Computed values

Q: What does HSE06+D3 give for InAlAs2 in R3m?
A: The formation energy is -0.4 eV/atom.

Task: estimate the MACE-MPA-0 (machine-learned potential) result for hexagonal MgAuB4 in P6/mmm.
Answer: formation energy 0.2 eV/atom

Q: What does r2SCAN give for monoclinic Na3PaPu2N6 in C2/m?
A: The formation energy is -1.1 eV/atom.

Task: estimate the vdW-DF2 result for TaIr2Co in Amm2 (remark: doubtful: it includes the strain energy of another functional's geometry).
Answer: formation energy -0.4 eV/atom